r2SCAN with HSE06 band edges run on Al2O3 with a crystalline Ni3W overlayer, with 4.5 interfacial O atoms per nm² (remark: a learned potential made the glass; doubtful) finished: hole barrier = 3.12 eV